Calculated properties

hexagonal YCo5 (P6/mmm), double counting: fixed, kelvin: 1200
functional: PBEsol+DMFT at 1200 K with a fixed double counting
spectral weight on magnetic ions normalised to the total at the poorer edge of the DMFT energy gap, assigned 0 if there is no gap or a broad band sets it: 0.0 %

orthorhombic Be2CoO3 (Cmc2_1), double counting: following, kelvin: 600
functional: PBEsol+DMFT at 600 K
spectral weight on magnetic ions normalised to the total at the poorer edge of the DMFT energy gap, assigned 0 if there is no gap or a broad band sets it: 83 %
DMFT lasting moment m averaged over the Co sites: 2.9 μB

monoclinic CrNi2H2 (C2/m), double counting: fixed, kelvin: 600
functional: PBEsol+DMFT at 600 K with a fixed double counting
spectral weight on magnetic ions normalised to the total at the poorer edge of the DMFT energy gap, assigned 0 if there is no gap or a broad band sets it: 0.0 %

tetragonal SrVHO2 (P4/mmm), double counting: following, kelvin: 600
functional: PBEsol+DMFT at 600 K with no U on the anions
spectral weight on magnetic ions normalised to the total at the poorer edge of the DMFT energy gap, assigned 0 if there is no gap or a broad band sets it: 0.0 %

cubic HfZrCo2 (Fm-3m), double counting: fixed, kelvin: 600
functional: PBEsol+DMFT at 600 K with a fixed double counting
spectral weight on magnetic ions normalised to the total at the poorer edge of the DMFT energy gap, assigned 0 if there is no gap or a broad band sets it: 0.0 %

monoclinic LaTh2FeSb6 (C2), double counting: fixed, kelvin: 600
functional: PBEsol+DMFT at 600 K with a fixed double counting
spectral weight on magnetic ions normalised to the total at the poorer edge of the DMFT energy gap, assigned 0 if there is no gap or a broad band sets it: 0.0 %

trigonal Co2RhO6 (P-31m), double counting: fixed, kelvin: 600
functional: PBEsol+DMFT at 600 K with a fixed double counting
spectral weight on magnetic ions normalised to the total at the poorer edge of the DMFT energy gap, assigned 0 if there is no gap or a broad band sets it: 0.0 %

cubic CoRh2Se4 (Fd-3m), double counting: following, kelvin: 600
functional: PBEsol+DMFT at 600 K
spectral weight on magnetic ions normalised to the total at the poorer edge of the DMFT energy gap, assigned 0 if there is no gap or a broad band sets it: 11 %

fct FePt, double counting: fixed, kelvin: 600
functional: PBEsol+DMFT at 600 K with a fixed double counting
spectral weight on magnetic ions normalised to the total at the poorer edge of the DMFT energy gap, assigned 0 if there is no gap or a broad band sets it: 0.0 %

La2Mn2O3Se2 (I4/mmm)
functional: PBEsol+DMFT at 600 K
spectral weight on magnetic ions normalised to the total at the poorer edge of the DMFT energy gap, assigned 0 if there is no gap or a broad band sets it: 24 %

K2CoMnS4 (C2), double counting: fixed, kelvin: 600
functional: PBEsol+DMFT at 600 K with a fixed double counting
spectral weight on magnetic ions normalised to the total at the poorer edge of the DMFT energy gap, assigned 0 if there is no gap or a broad band sets it: 0.0 %

CrF3 (R-3c), double counting: following, kelvin: 600
functional: PBEsol+DMFT at 600 K
spectral weight on magnetic ions normalised to the total at the poorer edge of the DMFT energy gap, assigned 0 if there is no gap or a broad band sets it: 88 %
DMFT lasting moment m averaged over the Cr sites: 2.9 μB